yttrium francisite (YCu$_3$O$_2$(SeO$_3$)$_2$Cl), 300 K by r²SCAN -> median free path (heat carriers) 1.5 nm, median speed (heat carriers) 1.5 km/s, median lifetime (heat carriers) 1.2 ps
cadmium diphosphide [#33], C substituting for P, Wyckoff site 4a, (x, y, z) = (0.01, 0.73, 0.15), atomic chemical potentials minimizing the defect formation energy by r2SCAN with HSE06 band edges -> formation energy with Fermi level at valence band top (charge +1) 2.16 eV, formation energy with Fermi level at valence band top (charge 0) 2.63 eV, formation energy with Fermi level at valence band top (charge -1) 3.20 eV
GeIrS$_3$ [#11] by r2SCAN+rVV10 -> resistivity times mean free path along worst axis 66.1 ×10⁻¹⁶ Ω m²
OsRuFe$_2$P$_8$ [#12], -1% axial strain in the [001] direction by SevenNet-0+D3(BJ) (machine-learned potential) (remark: without LO-TO splitting) -> highest zone-center phonon frequency 428 cm⁻¹
tungsten oxytetrachloride [#79] by GGA-PBEsol -> formation energy -1.26 eV per atom [observed: formation enthalpy -671.11 kJ/mol, or -1.1593 eV/atom (single crystal, 298.15 K, solution calorimetry)]
MgSnP$_2$ [#122] by r2SCAN, without spin-orbit coupling, averaged at 300 K, over all directions -> mean hole mass 0.62 mₑ
trirutile magnesium antimonate, (1 0 1)-oriented surface, terminated by a half layer of O, with a half layer of Mg, a half layer of O and O beneath by r²SCAN -> outer atoms move out from slab middle (O) 0.07 Å
YZn$_3$P$_3$ [#194] by r²SCAN -> strongest infrared line 253 cm-1, strongest infrared line's intensity 2392 km/mol, total infrared intensity 4259 km/mol, highest polar longitudinal frequency 372 cm-1
SrNiPtAl$_5$ [#44] by r²SCAN -> elastic constant (C11) 158 GPa, elastic constant (C12) 61.3 GPa, elastic constant (C13) 36.2 GPa, elastic constant (C22) 176 GPa, elastic constant (C23) 58.3 GPa, elastic constant (C33) 137 GPa
Zn2In2As2SeS [Pm], 2 + 2 superlattice by SevenNet-0 (machine-learned potential) -> volume 26.1 Å³ per atom
Al$_{0.875}$In$_{0.125}$As/AlSb$_{0.8125}$As$_{0.1875}$ interface on a (001) InP substrate by HSE06 + SOC -> electron barrier from the first layer into the second 0.176 eV, hole barrier from the first layer into the second -0.657 eV, calculated first layer's gap 1.679 eV, calculated second layer's gap 1.197 eV
BaCaGa [#129] by GGA-PBEsol -> resistivity times mean free path, ρλ (in the basal plane) 15.69 10⁻¹⁶ Ω m², resistivity times mean free path, ρλ (along c) 42.67 10⁻¹⁶ Ω m², Poisson's ratio (Hill average) 0.266, longitudinal speed of sound in a polycrystal 3.066 km/s, transverse speed of sound in a polycrystal 1.730 km/s, elastic Debye temperature 177.1 K
La5Ag4Ga [P4/mmm] by r²SCAN -> electrons per atom (filled shells, La 5d) 2.2, band centre from the Fermi level (filled shells, La 5d) -1.77 eV, electrons per atom (filled shells, La 4f) 0.1, band centre from the Fermi level (filled shells, La 4f) -1.39 eV, electrons per atom (filled shells, Ag 4d) 9.7, band centre from the Fermi level (filled shells, Ag 4d) -5.07 eV
ZrPd$_6$Ga [#123], Ag substituting for Pd (next to 2 Ga, 8 Pd and 2 Zr), substituted fraction x = 1/24 by PET-MAD-S 1.6 (machine-learned potential) -> substitution energy 0.83 eV
Mg$_3$In$_2$SnO$_8$ [#8], neutral vacancy on the Mg sublattice (site 1 of 3), 28 atoms/cell by HSE -> mean outward shift of the defect site's first shell of neighbours 0.158 Å, largest shift of a host atom 0.236 Å
Nd$_2$O$_2$(O$_2$) [#12], 300 K by r²SCAN -> frequency below which heat is carried in 100 nm grains (50%) 99 cm-1, frequency below which heat is carried in 100 nm grains (90%) 203 cm-1
Sc$_2$HfN$_3$ [#164] by PET-OMAD-S (machine-learned potential) -> shear modulus (Hill average) 171.2 GPa, Young's modulus (Hill average) 404.9 GPa, elastic constant C11 440.3 GPa, elastic constant C12 95.35 GPa, elastic constant C13 103.5 GPa, elastic constant C33 426.2 GPa
FeCo$_2$Ge [#123], (001)-plane biaxial strain: -1.6% by GGA-PBEsol -> lattice constant a 3.867 Å, lattice constant c 3.005 Å, density 9.100 g/cm³, mean distance to the nearest neighbour 2.449 Å, shortest distance from Ge to its first shell of neighbours 2.449 Å, longest distance from Ge to its first shell of neighbours 2.449 Å
Cmcm V2B3(010) on I4/mmm Sr3Ti2O7(001) by r2SCAN+rVV10 (remark: this method failed a lab check: work of separation) -> work of separation 1.26 J/m²
Ba$_5$VN$_5$ [#12] by r2SCAN+rVV10 -> plasma frequency 0.34 eV, rms Fermi velocity 1.43 ×10⁵ m/s, resistivity times mean free path 708 ×10⁻¹⁶ Ω m², lowest plasma frequency 0.14 eV, highest plasma frequency 0.54 eV, resistivity times mean free path along best axis 296 ×10⁻¹⁶ Ω m²
amorphous Al48La23B16Si13 oxynitride with 31% N by r2SCAN+rVV10 (remark: a learned potential made the glass) -> density 3.985 g/cm³, Young's modulus 116.229 GPa, mean coordination of the cations 4.685, mean bond length 2.024 Å, formation energy -2.609 eV/atom
Cs$_2$BaPaSe$_4$ [#10] by r2SCAN+rVV10 -> electron density of states mass 2.9 m_e, effective density of conduction states at 300 K 1.2e+20 per cm³, distance to the next conduction band of its spin 0.08 eV, hole density of states mass 23 m_e, effective density of valence states at 300 K 2.7e+21 per cm³, distance to the next valence band of its spin 1.37 eV
amorphous S$_{39}$Ge$_{22}$Sb$_{20}$Se$_{19}$ by r2SCAN with HSE06's shift (remark: a learned potential made the glass) -> refractive index at 1550 nm 2.823
SmRh$_3$Si$_2$ [#191] by r²SCAN -> resistivity times mean free path along worst axis 39.0 ×10⁻¹⁶ Ω m²
CsPb$_2$PuBr$_8$ [#10] by r2SCAN+rVV10 -> energy above hull 97 meV/atom, cohesive energy 3.33 eV/atom, density 5.16 g/cm³, formation energy with spin-orbit coupling -1.390 eV/atom
Fr$_2$RbVF$_6$ [#166] by r2SCAN+U -> site moments (V) 1.55 μB
Pm-3m ScF3(110) on I-4 BAsO4(100) by r2SCAN+rVV10 -> work of separation 0.879 J/m², shortest distance across 1.41 Å, interface dipole 0.982 eV
niobium in silver by r²SCAN -> slope of the stacking-fault energy 0.317 mJ/m² per at.%, stacking-fault energy of the pure metal 18.212 mJ/m², volume added per dissolved atom 2.103 Å³
bismuth selenoiodide [#62], n-type carriers by HSE06 + SOC -> Seebeck coefficient at 600 K (doping 1e+18 per cm³) -628 μV/K, Seebeck coefficient at 600 K (doping 1e+19 per cm³) -429 μV/K, Seebeck coefficient at 600 K (doping 1e+20 per cm³) -230 μV/K, Seebeck coefficient at 600 K (doping 1e+21 per cm³) -44 μV/K
vacancy-ordered double perovskite cesium hafnium chloride by GGA-PBEsol -> volume 30.8 Å³ per atom
NaMo$_3$O$_8$ [#12] by r2SCAN+U -> mean electron effective mass 2.10 electron masses
Fe$_7$Co [#166] by SevenNet-l3i5 (machine-learned potential) -> lowest optical phonon at the zone centre (negative if imaginary) 120.9 cm⁻¹